Calculated properties

Task: estimate the r2SCAN+rVV10 result for KSrAs [Pnma, no. 62].
Answer: shortest Sr–As bond length 3.10 Å and shortest K–As bond length 3.38 Å

Task: estimate the r2SCAN+rVV10 result for LaAgI<sub>4</sub> [C2/m, no. 12].
Answer: shortest Ag–I bond length 3.05 Å and shortest La–I bond length 3.13 Å

Q: What does r2SCAN+rVV10 give for K3FeS3 [P21/c]?
A: The shortest Fe–S bond length is 2.24 Å and the shortest K–S bond length is 3.07 Å.